First-principles data

Ni-Au-In-Bi compound Ni3AuInBi in P-6m2, No. 187
functional: DFT (PBEsol)
cell volume (Z = 1): 97.13 Å³

aluminum phosphide (AlP) in Cmc2_1, No. 36
functional: PET-OMAD-S (machine-learned potential)
cell volume: 163.8 Å³
number of atoms in the cell: 8

Rh-Cu-Ga compound Rh2CuGa in Fm-3m, No. 225
functional: DFT-LDA
cell volume: 201.4 Å³
number of formula units Z: 4

Ti-Cu-Al compound TiCu2Al in P4/mmm, No. 123
functional: PET-OMat-S (machine-learned potential)
cell volume: 55.29 Å³
number of atoms in the cell: 4
volume per atom: 13.82 Å³

C24H30B2N2O2 in P-1
functional: r2SCAN+rVV10
cell volume: 492.0 Å³
number of atoms in the cell: 60

GaAl2N3 in P63mc
functional: PET-MAD-S 1.6 (machine-learned potential)
cell volume: 128.9 Å³
number of atoms in the cell: 12

Sr-Rh-Cu compound Sr3Rh4Cu2 in C2/m, No. 12
functional: DFT (r2SCAN)
cell volume: 388.8 Å³
number of formula units Z: 2

calcium ruthenium platinum silicide CaRuPtSi2 in I-4m2, No. 119
functional: MACE-MPA-0 (machine-learned potential)
cell volume (10 atoms): 171.1 Å³

scandium vanadium oxide Sc2V3O8 in C2/m, No. 12
functional: DFT (r2SCAN)
cell volume (26 atoms): 283.2 Å³

FeNb3Se8S2 in Pm, No. 6
functional: r2SCAN+rVV10
cell volume: 298.5 Å³
number of atoms in the cell: 14
volume per atom: 21.32 Å³

Bi5Mo2O11Cl5 in P-1, No. 2
functional: r2SCAN+D4
cell volume (Z = 2): 783.4 Å³

H in P63/mmc
functional: rev-vdW-DF2
remark: doubtful
cell volume (4 atoms): 49.59 Å³
volume per atom: 12.40 Å³